crystal	space group	theory	theoretical E<sub>g</sub> [eV]
BaAg<sub>4</sub>Sb<sub>3</sub>	P4/mmm, No. 123	r²SCAN+rVV10	0.00
Sr<sub>2</sub>CoGe	R3m, No. 160	DFT (r2SCAN)	0.00